First-principles data

Ga₄MgO₈Zn (#216); GFN1-xTB (tight binding); unit cell volume 634.1 Å³; number of formula units Z 4
AuNaSb (#216); r²SCAN; unit cell volume (Z = 4) 286.4 Å³
Al₃AsGa₂P₄ (#44); PET-OMat-S+D3(BJ) (machine-learned potential); unit cell volume 414.0 Å³; number of formula units Z 2
BaK₂MoO₈W (#160); HSE; unit cell volume (hexagonal axes) 690.5 Å³; number of atoms in the cell 39
TiCo6Al5 (Cmmm); r2SCAN+rVV10; unit cell volume 274.7 Å³; number of formula units Z 2; volume per atom 11.44 Å³
Cs₂F₆Po (#225); r2SCAN+rVV10; unit cell volume 781.6 Å³; number of formula units Z 4; volume per atom 21.71 Å³
Cd2Be2SSe3 (P3m1); r²SCAN; unit cell volume 175.4 Å³; number of formula units Z 1; volume per atom 21.92 Å³
AsCuSSi (#160); PET-OMAD-S (machine-learned potential); unit cell volume (hexagonal axes, Z = 3) 224.7 Å³; volume per atom 18.73 Å³
B₂FeNi (#13); MACE-MPA-0 (machine-learned potential); unit cell volume 125.4 Å³; number of formula units Z 4
GaLaPt₂ (#194); r²SCAN; unit cell volume (Z = 2) 166.1 Å³; volume per atom 20.77 Å³
Ge₂Na₆Zn (#12); r²SCAN; unit cell volume (Z = 2) 444.6 Å³; volume per atom 24.70 Å³
V2ReO6 (P42/mnm); r2SCAN+U; unit cell volume (Z = 2) 186.8 Å³
YMn2Co (Cmcm); r²SCAN; unit cell volume (32 atoms) 600.6 Å³
CuPt-ordered GaAlAs2 (R3m); GGA-PBE; unit cell volume (hexagonal axes, 12 atoms) 284.0 Å³
HfWSi (Fmmm); r²SCAN; unit cell volume 384.6 Å³; number of atoms in the cell 24
YUO4 (P4/mmm); GGA-PBEsol; unit cell volume 74.01 Å³; number of formula units Z 1; volume per atom 12.34 Å³
Rh₃TaZn₂ (#65); r²SCAN; unit cell volume (24 atoms) 340.3 Å³
Pt₃S₃Se₂Te (#8); rVV10; unit cell volume (Z = 2) 391.6 Å³
Al₂CoFe (#225); EAM (force field); unit cell volume (16 atoms) 210.8 Å³
NTa (#109); PET-MAD-S 1.6 (machine-learned potential); unit cell volume 86.02 Å³; number of atoms in the cell 8; volume per atom 10.75 Å³
AlCa₂NbO₆ (#148); r²SCAN; unit cell volume (hexagonal axes) 332.7 Å³; number of atoms in the cell 30
GeIrY (#62); r2SCAN+rVV10; unit cell volume (Z = 4) 221.8 Å³
Al₂Co (#225); PET-OMAD-S (machine-learned potential); unit cell volume 176.8 Å³; number of formula units Z 4
Pt₃Rb₂Se₄ (#69); r2SCAN+rVV10; unit cell volume 959.4 Å³; number of formula units Z 4